At the GGA-PBEsol level, Sn3Pt2 (space group P21/m) shows a volume of the conventional unit cell (10 atoms) of 222.7 Å³.
According to r²SCAN, RhCoMgS4 (space group Imma) has a volume of the conventional unit cell (Z = 4) of 490.8 Å³ and a volume per atom of 17.53 Å³.
According to r²SCAN, Sr5(AsO4)3F (space group P63/m) has a volume of the conventional unit cell (Z = 2) of 642.6 Å³.
According to mBEEF, BaAg2 (space group P6/mmm) has a volume of the conventional unit cell (Z = 1) of 92.00 Å³.
According to PBE+D3, CuAu-I ordered GaInAs2 (space group P-4m2) has a volume of the conventional unit cell (4 atoms) of 104.1 Å³ and a volume per atom of 26.03 Å³.
At the MACE-MPA-0 (machine-learned potential) level, VFeO4 (space group Cmmm) (remark: not the ground state) shows a volume of the conventional unit cell of 126.5 Å³ and a number of atoms in the cell of 12.
According to GGA-PBEsol, SbAsV2O8 (space group P2) has a volume of the conventional unit cell (12 atoms) of 194.1 Å³ and a volume per atom of 16.17 Å³.
At the PET-OMat-S (machine-learned potential) level, C40 TiSi2 shows a volume of the conventional unit cell of 127.4 Å³ and a number of atoms in the cell of 9.
At the GGA-PBE level, MoWTa2C3 (space group P3m1) shows a volume of the conventional unit cell of 82.60 Å³ and a number of atoms in the cell of 7.
According to r²SCAN, CdCo3N (space group Pm-3m) has a volume of the conventional unit cell (Z = 1) of 55.80 Å³.
At the revPBE level, HfTiO4 (space group P-4m2) shows a volume of the conventional unit cell of 66.07 Å³ and a number of atoms in the cell of 6.
According to optB88-vdW, Ta2CN (space group P-6m2) has a volume of the conventional unit cell of 44.74 Å³ and a number of atoms in the cell of 4.